Within r2SCAN+D4, AuTlSe2 in I-4m2 is found to have a unit cell volume of 202.9 Å³ and a number of atoms in the cell of 8.
Within PET-OMat-S (machine-learned potential), Ag2PbSnSe4 in I-4 is found to have a unit cell volume (16 atoms) of 502.3 Å³.
Within SevenNet-l3i5 (machine-learned potential), KTmSe2 in R-3m is found to have a unit cell volume (hexagonal axes, 12 atoms) of 346.3 Å³.
Within PET-OMat-S (machine-learned potential), BaMgZrSe4 in P4/nbm is found to have a unit cell volume of 464.4 Å³ and a number of formula units Z of 2.
Within PBE, CuBiS2 in P3m1 is found to have a unit cell volume of 97.34 Å³, a number of atoms in the cell of 4 and a volume per atom of 24.34 Å³.
LiMo3Te6 in P-3m1 was studied in vdW-DF-C09, where its unit cell volume (10 atoms) equals 236.3 Å³ and its volume per atom equals 23.63 Å³.
FeNiB2 in Imma was studied in PBEsol, where its unit cell volume (Z = 4) equals 124.1 Å³.
ThCuPO in P4/nmm was studied in r²SCAN, where its unit cell volume (Z = 2) equals 125.8 Å³.